compound & symmetry & theory & result \\
\hline
Cl4CsMgRb & I4mm & optB88-vdW & volume of the unit cell 428.3 Å³; number of atoms in the cell 14 \\
Fe3Ta4 & P6/mmm & r²SCAN & volume of the conventional unit cell (Z = 1) 104.9 Å³; volume per atom 14.98 Å³ \\
C2SiTi & P3m1 & r2SCAN+rVV10 & cell volume 46.50 Å³; number of atoms in the cell 4 \\
CsHSe & P21/m & GGA-PBEsol & cell volume V (6 atoms) 194.4 Å³; volume per atom 32.40 Å³ \\
Cd2GeLi4O8Sn & Pm & r²SCAN & volume of the unit cell 194.6 Å³; number of formula units Z 1 \\
barium orthotitanate & I4/mmm & PET-MAD-S 1.6 (machine-learned potential) & unit cell volume 213.6 Å³; number of atoms in the cell 14 \\
CuC2N3 & Cmcm & PBEsol+D3(BJ) & volume of the unit cell (24 atoms) 280.9 Å³; volume per atom 11.71 Å³ \\
AuK4Sn3Tl & Cc & r²SCAN & cell volume V (Z = 4) 1369 Å³ \\